First-principles data

Task: estimate the r2SCAN+rVV10 result for Cd3MnSe4 (space group P3m1, #156).
Answer: cell volume 219.8 Å³ and number of formula units Z 1

Q: What does DFT (r2SCAN) give for Sr11Pb4Ti10O35 (space group I4, #79)?
A: The cell volume (Z = 2) is 1562 Å³ and the volume per atom is 13.02 Å³.

Q: What does DFT (r2SCAN) give for Hg2TaAsO6 (space group P312)?
A: The cell volume (10 atoms) is 171.5 Å³ and the volume per atom is 17.15 Å³.

Q: What does DFT (PBEsol) give for rocksalt HfN?
A: The cell volume (Z = 4) is 91.21 Å³.

Task: estimate the DFT (r2SCAN) result for CsLaO2 (space group P63/mmc, #194).
Answer: cell volume 169.2 Å³ and number of atoms in the cell 8

Task: estimate the DFT (PBEsol) result for CaAg2Ge2 (space group Fmmm).
Answer: cell volume (20 atoms) 396.5 Å³

Task: estimate the DFT (PBEsol) result for Ca2Mn2VO8 (space group C2).
Answer: cell volume (Z = 2) 298.0 Å³

Q: What does r2SCANh give for MgBeGeO4 (space group Pnma, #62)?
A: The cell volume (Z = 4) is 255.4 Å³.

Task: estimate the DFT (r2SCAN) result for ZrAlC2 (space group P4/mmm, #123).
Answer: cell volume 46.80 Å³ and number of atoms in the cell 4

Task: estimate the r2SCAN+U+rVV10 result for NbVO5 (space group P4/n).
Answer: cell volume (14 atoms) 178.8 Å³ and volume per atom 12.77 Å³

Q: What does r2SCAN+D3(BJ) give for Zn4O3S (space group I-42m, #121)?
A: The cell volume (16 atoms) is 212.1 Å³ and the volume per atom is 13.25 Å³.

Task: estimate the MACE-MPA-0+D3(BJ) (machine-learned potential) result for monoclinic HfO2.
Answer: cell volume 138.8 Å³ and number of atoms in the cell 12

Q: What does DFT (r2SCAN) give for Ca2Rh2As (space group C2/c, #15)?
A: The cell volume (Z = 4) is 406.4 Å³.

Q: What does DFT-LDA give for Pt4AgZnIn2 (space group P4/mmm)?
A: The cell volume is 124.4 Å³ and the number of atoms in the cell is 8.

Q: What does DFT (r2SCAN) give for CaNiGe (space group Pnma, #62)?
A: The cell volume is 213.7 Å³, the number of formula units Z is 4 and the volume per atom is 17.81 Å³.

Q: What does vdW-DF2 give for MnNiH4 (space group P4/mmm, #123)?
A: The cell volume is 38.86 Å³ and the number of formula units Z is 1.

Q: What does GAM give for NbTi4Mo5 (space group P4/mmm, #123)?
A: The cell volume is 161.5 Å³ and the number of formula units Z is 1.

Q: What does DFT (r2SCAN) give for Ag5Bi (space group Cmmm)?
A: The cell volume (Z = 2) is 232.7 Å³.

Q: What does DFT (r2SCAN) give for La2RhSn4 (space group Amm2)?
A: The cell volume (14 atoms) is 378.9 Å³ and the volume per atom is 27.06 Å³.

Task: estimate the DFT (PBEsol) result for CaZnPtGe2 (space group I-4m2).
Answer: cell volume 182.7 Å³ and number of formula units Z 2

Task: estimate the DFT (r2SCAN) result for SmPd2P2 (space group I4/mmm).
Answer: cell volume (10 atoms) 168.2 Å³ and volume per atom 16.82 Å³

Task: estimate the vdW-DF2 result for defect chalcopyrite HgIn2Se4.
Answer: cell volume (Z = 2) 458.9 Å³

Task: estimate the r2SCAN+rVV10+SOC result for ZnWS4 (space group P2/c).
Answer: cell volume (Z = 2) 246.6 Å³

Task: estimate the DFT (r2SCAN) result for La5In2 (space group C2/c, #15).
Answer: cell volume 939.1 Å³ and number of atoms in the cell 28